First-principles data

r2SCAN+rVV10 predicts that amorphous Hf74Y15Si11 oxide (remark: a learned potential made the glass) has an electronic dielectric constant of 4.05 and a static dielectric constant of 18.4.
r2SCAN+rVV10 gives amorphous 58.7Al2O3–41.3SrO (mol%) (remark: a learned potential made the glass) an electronic dielectric constant of 2.80 and a static dielectric constant of 10.1.
r2SCAN+rVV10 gives amorphous Ge48Si12Se40 (remark: a learned potential made the glass) an electronic dielectric constant of 14.6 and a static dielectric constant of 23.6.
r2SCAN+rVV10 gives amorphous 72.2Al2O3–13Ta2O5–14.8ZrO2 (mol%) (remark: a learned potential made the glass) an electronic dielectric constant of 3.25 and a static dielectric constant of 11.1.
r2SCAN+rVV10 gives amorphous 66ZrO2-34HfO2 (mol%) (remark: a learned potential made the glass) an electronic dielectric constant of 4.68 and a static dielectric constant of 23.6.
r2SCAN+rVV10 gives amorphous As19Se81 (remark: a learned potential made the glass) an electronic dielectric constant of 8.05 and a static dielectric constant of 11.1.
r2SCAN+rVV10 gives amorphous Sb26Ge20S49Se5 (remark: a learned potential made the glass) an electronic dielectric constant of 8.23 and a static dielectric constant of 19.7.
r2SCAN+rVV10 predicts that amorphous 55.5ZnO–39.8SnO2–4.7Ga2O3 (mol%) (remark: a learned potential made the glass) has an electronic dielectric constant of 4.17 and a static dielectric constant of 15.1.
r2SCAN+rVV10 gives amorphous 33.3SiO2–33.3SnO2–14.9In2O3–18.4ZnO (mol%) (remark: a learned potential made the glass) an electronic dielectric constant of 3.58 and a static dielectric constant of 11.6.
r2SCAN+rVV10 gives amorphous 60.3B2O3–27.6SiO2–12.1Al2O3 (mol%) (remark: a learned potential made the glass; the cells have voids) an electronic dielectric constant of 2.19 and a static dielectric constant of 3.91.
r2SCAN+rVV10 gives amorphous Ta36Bi14Te50 oxide (remark: a learned potential made the glass) an electronic dielectric constant of 4.64 and a static dielectric constant of 25.4.
r2SCAN+rVV10 gives amorphous Si44Al33Ca23 oxynitride with 50% N (remark: a learned potential made the glass) an electronic dielectric constant of 3.41 and a static dielectric constant of 9.29.
r2SCAN+rVV10 gives amorphous Si39Sb19Se31Te11 (remark: a learned potential made the glass) an electronic dielectric constant of 11.0 and a static dielectric constant of 16.6.
r2SCAN+rVV10 gives amorphous Si50B22Li18Al10 oxide (remark: a learned potential made the glass) an electronic dielectric constant of 2.21 and a static dielectric constant of 4.83.
r2SCAN+rVV10 predicts that amorphous Si56N44 (density 2.637 g/cm³) (remark: a learned potential made the glass) has an electronic dielectric constant of 7.40 and a static dielectric constant of 11.5.
r2SCAN+rVV10 gives amorphous Hf60Ti40 oxide (remark: a learned potential made the glass) an electronic dielectric constant of 4.80 and a static dielectric constant of 22.4.